First-principles data

At the DFT-r2SCAN level, orthorhombic RbAsH<sub>2</sub> in Pmmn shows an average net Bader charge per Rb atom of 0.81 e, an average net Bader charge per As atom of -0.16 e and an average net Bader charge per H atom of -0.32 e.